Computed values

With r²SCAN, we obtain for Gd2Ir2Be (space group Immm) an interband ε2 (3 eV) of 16 and an interband ε2 (5 eV) of 8.0. Calculations on the cesium gold carbide CsAuC₂ (space group P4₂/mmc) with r2SCAN-L yield a volume of 29.5 Å³/atom. Calculations on NaBa3Pu2O9 (space group P1) with r2SCAN+U yield an electrons per atom (filled shells, O 2p) of 4.8 and a band centre from the valence band top (filled shells, O 2p) of -2.34 eV. Calculations on Tb on the Cu site in Cu₃Tb₃Sb₄ (space group I-43d, no. 220) (growth conditions giving the lowest defect formation energy) with r2SCAN with HSE06 band edges (remark: further charges may be stable) yield a formation energy with Fermi level in mid gap of 5.67 eV. With r²SCAN, we obtain for IrHgIn₃ intermetallic (space group Pm3̄m) an absorption of a small sphere in water (400 to 700 nm) of 8.9 μm²/μm³ and an absorption of a small sphere in water (700 to 1350 nm) of 2.1 μm²/μm³. Calculations on V2Te3 (space group C2/m) with r2SCAN+rVV10 yield a net magnetic moment of 0.00 μB/atom. Calculations on a Mg-for-Cu substitution (Mg_Cu) in silver copper tantalum selenide AgCu₂TaSe₄ (space group P4̄2m) with r2SCAN+rVV10 with HSE06 band edges yield a unpaired electrons (charge +1) of 0.00 and a unpaired electrons (charge 0) of 1. With r2SCAN+rVV10, we obtain for Ba₂ZnSbS₅ (space group Cmc2₁) a calculated band gap with spin-orbit coupling of 0.00 eV.